DFT results

trigonal Ti9N8 (#162), spin-orbit: if heavy by r2SCAN with the coupling to phonons → Sommerfeld coefficient γ in r2SCAN, with any correction for spin-orbit coupling 23.65 mJ/(mol K²)
monoclinic Ti3ZrN3 (#12) by r2SCAN with the coupling to phonons → Sommerfeld coefficient γ in r2SCAN, with any correction for spin-orbit coupling 11.09 mJ/(mol K²)
BaZnIn (Pnma), spin-orbit: if heavy by r2SCAN with the coupling to phonons → Sommerfeld coefficient γ in r2SCAN, with any correction for spin-orbit coupling 9.81 mJ/(mol K²)
tetragonal Sc2BC2 (#139), spin-orbit: if heavy by r2SCAN with the coupling to phonons → Sommerfeld coefficient γ in r2SCAN, with any correction for spin-orbit coupling 5.22 mJ/(mol K²)
rhombohedral Sc2NbMo2C4H (#160), spin-orbit: if heavy by r2SCAN with the coupling to phonons → Sommerfeld coefficient γ in r2SCAN, with any correction for spin-orbit coupling 11.83 mJ/(mol K²)
YSc2Zr2N5 (C2/m) by r2SCAN with the coupling to phonons → Sommerfeld coefficient γ in r2SCAN, with any correction for spin-orbit coupling 6.65 mJ/(mol K²)
cubic SnPd3H (#221) by Eliashberg theory (on r2SCAN's linear response, with PBEsol's spin-orbit correction) → Sommerfeld coefficient γ in r2SCAN, with any correction for spin-orbit coupling 12.14 mJ/(mol K²), superconducting temperature by anisotropic Eliashberg theory in r2SCAN, with any correction for spin-orbit coupling 3.8 K, electron-phonon coupling λ 0.70, superconducting temperature by isotropic Eliashberg theory in r2SCAN, with any correction for spin-orbit coupling 3.1 K, spread of the superconducting gap over the Fermi surface in r2SCAN, with any correction for spin-orbit coupling 73 %, London penetration depth without defects in r2SCAN, with any correction for spin-orbit coupling 50 nm
ScTaRu2 (Fm-3m) by Eliashberg theory (on r2SCAN's linear response, with PBEsol's spin-orbit correction) → Sommerfeld coefficient γ in r2SCAN, with any correction for spin-orbit coupling 0.90 mJ/(mol K²), superconducting temperature by anisotropic Eliashberg theory in r2SCAN, with any correction for spin-orbit coupling 0.0 K, electron-phonon coupling λ 0.05, superconducting temperature by isotropic Eliashberg theory 0.0 K, product of λ and the phonons' mean square energy in r2SCAN, with any correction for spin-orbit coupling 30 meV², logarithmic mean energy of the phonons that couple in r2SCAN, with any correction for spin-orbit coupling 20.9 meV